Calculated properties

| Formula | Space group | System | Theory | Remark | Result |
|---|---|---|---|---|---|
| RbMnAuTe2 | Cmme | - | r²SCAN+rVV10 | - | electron effective mass along [100] 0.59 m_0; electron effective mass along the b axis 0.75 m_0; electron m* (∥ c) 0.76 m_0 |
| Bi1 Ge1 La1 N2 O2 | P3m1, #156 | on the lattice of LaLuGeN2O2 | HSE06 | - | computed band gap 1.69 eV |
| Ba3 O9 Sc4 | R3̄m, #166 | - | LDA | doubtful | effective mass of electrons 1.56 m_0 |
| Ag4AuAl | Cmmm | - | r2SCAN | - | imaginary part of the dielectric constant due to interband transitions at 0.5 eV 85; imaginary part of the dielectric constant due to interband transitions at 0.75 eV 64; imaginary part of the dielectric constant due to interband transitions at 1 eV 26; imaginary part of the dielectric constant due to interband transitions at 1.25 eV 11; imaginary part of the dielectric constant due to interband transitions at 1.5 eV 8.6; imaginary part of the dielectric constant due to interband transitions at 2 eV 5.1 |